Calculated properties

We ran r2SCAN meta-GGA on Ca₂Pt₂In₃ (#12) and found that its hull distance is 53 meV/atom, its cohesive energy is 4.07 eV per atom, its electronic DOS g(EF) is 0.34 per eV per atom, its band value of the electronic specific heat coefficient is 5.60 mJ/(mol K²), its density is 8.50 g cm⁻³ and its formation energy with SOC is -0.806 eV per atom. We ran PBEsol+DMFT on TaCr₆Ge₆ (#191) and found that its electronic specific-heat coefficient γ is 40.74 mJ/(mol K²). When germanium disulfide (GeS2) (#137) is calculated with r2SCAN+rVV10, the CV at 50 K is 15.3 J/(mol K), the CV at 100 K is 34.5 J/(mol K), the CV at 200 K is 57.0 J/(mol K), the CV at 298 K is 65.4 J/(mol K), the CV at 600 K is 72.3 J/(mol K) and the CV at 1000 K is 73.8 J/(mol K). In experiments on GeS2 (phase not stated), the heat capacity is 15.702 cal/(mol K) (298 K). When Y3Rh2Si3 (Cmcm) is calculated with r2SCAN meta-GGA, the hull distance is 5 meV/atom, the cohesive energy is 5.71 eV per atom, the electronic DOS g(EF) is 0.47 per eV per atom, the band value of the electronic specific heat coefficient is 8.96 mJ/(mol K²) and the density is 6.04 g cm⁻³.